Computed values

Calculations on YIr₂B₂ (Fddd) with DFT (r2SCAN) yield a real permittivity ε′ at 633 nm of 7.0 and an imaginary part of the relative permittivity at 633 nm of 9.6.
Calculations on In₃PAs₂ (P3m1) with hybrid DFT (HSE06) (remark: doubtful: it includes the strain energy of another functional's geometry) yield an E_f of -0.35 eV atom⁻¹.
Calculations on MoI₃ (P6₃/mcm) (evaluated at temperature T = 600 K) with r2SCAN+U+rVV10 yield a median mean free path Λ of thermal energy carriers of 9.1 nm, a median velocity of the phonons responsible for heat conduction of 1.8 km/s and a median relaxation time of heat-carrying phonons of 5.4 ps.
With DFT (r2SCAN), we obtain for V₆FeGe (Pm-3) (remark: metallic, and in good metals electrons carry most of the heat) a Pugh's ductility index (B/G) of 1.96, a compressional wave velocity of 6.69 km/s, a shear-wave speed cs of 3.69 km/s, a Debye sound velocity vD of 4.11 km/s, a characteristic Debye temperature Θ of 521 K and a κL,min of 1.4 W/m-K.
Calculations on a TaB(001) (Cmcm)/In₅Cl₉(10-11) (R-3c) junction with r2SCAN+rVV10 (remark: this method failed a lab check: work of separation) yield an ideal work of separation (W_sep) of 1.44 J/m^2.
With DFT (r2SCAN), we obtain for MnAu₄Zn₃ (P4/mmm) a spontaneous magnetization of 0.40 T and a spin polarization at EF of -17 %.
With DFT (r2SCAN), we obtain for Ba₂AuS₃ (C2/m) an electronic density of states near the Fermi level (within about 0.4 eV) of 0.089 states/eV per atom.
Calculations on ScRe3Fe8Be4 (Pm-3m) with DFT (r2SCAN) yield a bulk elastic modulus of 152 GPa.
Calculations on RuPtO₄ (Cmmm) (under 2 GPa pressure) with optPBE-vdW (remark: without LO-TO splitting) yield a highest-frequency Γ mode without LO–TO splitting of 702 cm^-1.
With DFT (r2SCAN), we obtain for Nb₈Ru (631) (I4/mmm) a workfunction of 3.74 eV.
Calculations on C₈H₅CuN₂O₂ (P2₁/c) with hybrid DFT (HSE06) yield a theoretical monolayer band gap of 2.05 eV.
Calculations on the Bi(0001)/TaN-ended TaN(10−11) (tungsten carbide type) interface with r2SCAN+rVV10 yield a separation work of 1.18 J/m^2, a min(W_sep, 2γ_metal) of 0.622 J/m^2, a Young–Dupré contact angle of 0 deg and an equilibrium interfacial distance d0 of 2.65 angstrom.
Calculations on Sr₂ScGaTe₅ (Cmc2₁) with r2SCAN+rVV10 yield a band-gap shift per unit pressure of -10.8 meV/GPa, a theoretical dE_g/d ln V of 0.39 eV, a theoretical rate of change of the minimum vertical gap with the natural logarithm of volume of 0.39 eV and a hydrostatic bulk modulus of 36.2 GPa.
With DFT (r2SCAN), we obtain for BiGaV₂O₈ (P-3m1) a band-gap shift per unit pressure of 11.1 meV/GPa, a theoretical dE_g/d ln V of -1.27 eV and a hydrostatic bulk modulus of 115 GPa.
Calculations on NiNb₃S₆ (10-10) (P6₃22) (top layer Nb₂S₄, then NiNb₂S₄) with DFT (r2SCAN) yield a workfunction of 4.45 eV.
Calculations on Ba₂Pd₆ZnIn (R-3) with DFT (r2SCAN) yield a mean imaginary part of the interband dielectric function from 800 to 2500 nm of 32.
Calculations on La₆Sb₂TeSe₃ (C2/m) with hybrid DFT (HSE06) yield a theoretical band gap including spin-orbit coupling of 0.00 eV.
Calculations on monoclinic benzene (C₆H₆) with MVS (remark: doubtful) yield a hole effective mass (harmonic mean over directions) of 4.376 m₀.
Calculations on Y2In2Al (P4/mbm) with DFT (r2SCAN) yield a free-carrier plasma energy without interband screening of 3.60 eV, a lowest plasmon frequency of 12.68 eV, an αs (opaque sample) of 44 %, a VLT (10 nm film) of 22 %, a hyperbolic bandwidth of 0.00 eV and a mean imaginary part of the interband dielectric function from 800 to 2500 nm of 31.
With r2SCAN+rVV10 with HSE06 band edges, we obtain for a ScB₁₂(111) (Fm-3m) contact to Bi₂Se₃(0001) (R-3m) (remark: this method failed a lab check: a barrier's change between two metals on one substrate) a hole Schottky barrier of 0.83 eV.
Calculations on TiNb₂C₂ (R-3m) with DFT (r2SCAN) yield a total magnetic moment per atom of 0.00 μ_B/atom.
Calculations on La2ScS3 (P-3m1) with DFT (r2SCAN) yield a magnitude of the Sc quadrupole coupling constant of 1.02 MHz and a highest zero-field quadrupole resonance frequency of the Sc nuclei of 0.218 MHz.
Calculations on Y₂NiP (Amm2) with DFT (r2SCAN) yield an E_f of -1.06 eV atom⁻¹.
Calculations on Cs₂S₆O₁₉ (P-1) with r2SCAN+rVV10 yield an E_f of -1.46 eV atom⁻¹.
Calculations on Sr₂PbTi₄SnO₁₂ (Pmm2) with DFT (r2SCAN) yield an E_f of -2.98 eV atom⁻¹.
With r2SCAN shifted to the HSE06 gap, we obtain for LiRhTiO₄ (Imma) a refractive index na at 589 nm of 2.38, a refractive index n along [010] at λ = 589 nm of 2.47 and a refractive index n in the crystallographic c direction at λ = 589 nm of 2.44.
Calculations on p-type conduction in TiS₂ (P6₃mc) with r2SCAN + spin-orbit coupling (remark: The undoped crystal's own electrons and holes change the coefficient by 10 μV/K or more up to 10¹⁸ per cm³ at 300 K, up to 10²⁰ at 600 K and up to 10²⁰ at 900 K, and the second set's often at heavier doping and lower temperature too. Those values hang on the gap, and on giving electrons and holes the same relaxation time. r2SCAN usually makes a gap too narrow. HSE06 gives these bands a gap of 0.68 eV) yield a peak thermoelectric power factor per relaxation time at 300 K of 10 ×10¹⁰ W/(m K² s), a peak thermoelectric power factor per relaxation time at 600 K of 29 ×10¹⁰ W/(m K² s) and a peak thermoelectric power factor per relaxation time at 900 K of 52 ×10¹⁰ W/(m K² s).
With DFT (LDA), we obtain for Ga₂AlBAs₄ (R3m) an atomic volume of 20.3 Å³ per atom.
With HSE06+D3, we obtain for CdPo (F-43m) a theoretical minimum direct band gap of 0.27 eV, a theoretical band gap including spin-orbit coupling of 0.00 eV, a D_calc of 7.34 g/cm³ and an E_compound − E_competing phases of -139 meV atom⁻¹. In the lab, CdPo (F-43m) shows a density of 7.2 g/cm³ (sphalerite).
Calculations on Ti₂Mn₃Si (P6₃/mmc) with DFT (r2SCAN) (remark: metallic, and in good metals electrons carry most of the heat) yield a Pugh's ductility index (B/G) of 1.02, a compressional wave velocity of 6.46 km/s, a shear-wave speed cs of 4.21 km/s, a Debye sound velocity vD of 4.61 km/s, a characteristic Debye temperature Θ of 577 K and a κL,min of 1.5 W/m-K.
With DFT (r2SCAN), we obtain for Ba2SiS8O28 (P21/c) an effective mass of electrons at an angle of 16° to [10−1] of 0.78 m₀ and an electron mass transverse to that direction of 0.82 m₀.
With r2SCAN+rVV10, we obtain for Mn in dilute solid solution in SrCuBi (P6₃/mmc) (remark: it replaces Cu) an enthalpy of dissolution per solute atom at saturation of 1.20 eV, a solute relaxation volume of 7.4 Å³ per solute atom and an impurity magnetic moment of 3.8 μB.